1. Mn<sub>6</sub>O<sub>11</sub>F in #5: r2SCAN+U bulk resistivity times mean free path along the axis where the product is largest 92.6 ×10⁻¹⁶ Ω m²
2. Mn2Pt9Sn in P4/mmm: r2SCAN bulk resistivity times mean free path along the axis where the product is largest 14.8 ×10⁻¹⁶ Ω m², spin polarization of the current 22 %
3. Sn<sub>3</sub>Ti<sub>12</sub>Sb in #47: r2SCAN bulk resistivity times mean free path along the axis where the product is largest 22.9 ×10⁻¹⁶ Ω m², spin polarization of the current 24 %
4. Co<sub>4</sub>Y<sub>3</sub>B<sub>4</sub>C<sub>3</sub> in #139: r2SCAN bulk resistivity times mean free path along the axis where the product is largest 74.9 ×10⁻¹⁶ Ω m²
5. TaNi2Ir in P4/mmm: r2SCAN bulk resistivity times mean free path along the axis where the product is largest 34.6 ×10⁻¹⁶ Ω m²
6. Ga<sub>3</sub>Ir<sub>4</sub>NbY<sub>2</sub> in #115: r2SCAN bulk resistivity times mean free path along the axis where the product is largest 27.3 ×10⁻¹⁶ Ω m²
7. CoScSi<sub>2</sub> in #71: r2SCAN bulk resistivity times mean free path along the axis where the product is largest 49.0 ×10⁻¹⁶ Ω m²
8. Sr3CaZn in C2/m: r2SCAN bulk resistivity times mean free path along the axis where the product is largest 112 ×10⁻¹⁶ Ω m², spin polarization of the current 6 %